{"formula": "tetragonal Mg3ScLa4", "sg": "P4/mmm", "xc": "r2SCAN", "resistivity times mean free path along worst axis [×10⁻¹⁶ Ω m²]": 45.6}